DFT results

Task: estimate the r2SCAN result for Nb5Co4Ge (R3m).
Answer: volume of the unit cell (hexagonal axes) 444.9 Å³, number of formula units Z 3 and volume per atom 14.83 Å³

Q: What does r2SCAN give for Al2In4N3Sb3 (P3m1)?
A: The unit cell volume (Z = 1) is 253.2 Å³.

Q: What does OFR2 give for CaSnS2 (P4/mmm)?
A: The unit-cell volume is 92.82 Å³ and the number of formula units Z is 1.

Q: What does rSCAN give for Cu (Fm-3m)?
A: The unit cell volume (4 atoms) is 45.93 Å³.

Q: What does PET-MAD-S 1.6+D3(BJ) (machine-learned potential) give for Sb2Se2Te (R3m)?
A: The volume of the conventional unit cell (hexagonal axes, Z = 3) is 433.4 Å³ and the volume per atom is 28.89 Å³.

Task: estimate the PET-MAD-S 1.6 (machine-learned potential) result for Ag2SrBaTe2F2 (P4mm).
Answer: unit-cell volume 191.5 Å³ and number of formula units Z 1

Task: estimate the r2SCAN result for Al2Mo3Nb3 (R32).
Answer: cell volume V (hexagonal axes, Z = 3) 389.5 Å³ and volume per atom 16.23 Å³

Q: What does PET-MAD-S 1.6 (machine-learned potential) give for PdRuTi4 (P4/mmm)?
A: The cell volume V is 94.21 Å³ and the number of atoms in the cell is 6.